First-principles data

Task: estimate the r2SCAN+rVV10 result for BrMgSbSe2 (space group C2/m).
Answer: energy separation ΔE to the next valence band 0.08 eV

Task: estimate the r2SCAN meta-GGA result for CdO6Pa2 (space group Immm).
Answer: energy separation ΔE to the next valence band 0.28 eV

Q: What does r2SCAN+rVV10 give for Ag2Cd3Cl8 (space group C2/m)?
A: The energy separation ΔE to the next valence band is 0.00 eV.

Q: What does r2SCAN+rVV10 give for C13H14ClN3O3 (space group P-1)?
A: The energy separation ΔE to the next valence band is 0.01 eV.

Q: What does r2SCAN+rVV10 give for As2Sr2Zn (space group Cmc21)?
A: The energy separation ΔE to the next valence band is 0.09 eV.

Q: What does r2SCAN+rVV10 give for Bi6Se10Sn (space group R-3m)?
A: The energy separation ΔE to the next valence band is 0.07 eV.

Task: estimate the r2SCAN meta-GGA result for NaMgF3 (space group Pnma).
Answer: energy separation ΔE to the next valence band 0.00 eV

Task: estimate the r2SCAN+rVV10 result for C22H28Cd2Cl2N4O6 (space group P-1).
Answer: energy separation ΔE to the next valence band 0.06 eV

Q: What does r2SCAN+rVV10 give for C24H26N4S2 (space group P-1)?
A: The energy separation ΔE to the next valence band is 0.72 eV.

Task: estimate the r2SCAN+rVV10 result for C18H48Ge5 (space group R3).
Answer: energy separation ΔE to the next valence band 0.01 eV

Q: What does r2SCAN meta-GGA give for CsRb2Sn2F7 (space group C2/m)?
A: The energy separation ΔE to the next valence band is 0.45 eV.

Q: What does r2SCAN meta-GGA give for BiCa2LuO6 (space group P21/c)?
A: The energy separation ΔE to the next valence band is 0.00 eV.

Task: estimate the r2SCAN+rVV10 result for Cu3K3Nb2S8 (space group C2/c).
Answer: energy separation ΔE to the next valence band 0.00 eV

Task: estimate the r2SCAN+rVV10 result for LiCa2Br5 (space group Cmcm).
Answer: energy separation ΔE to the next valence band 0.18 eV

Q: What does r2SCAN meta-GGA give for BiF6Tl3 (space group C2/m)?
A: The energy separation ΔE to the next valence band is 1.19 eV.

Task: estimate the r2SCAN+rVV10 result for C13H7F4N (space group P21).
Answer: energy separation ΔE to the next valence band 0.00 eV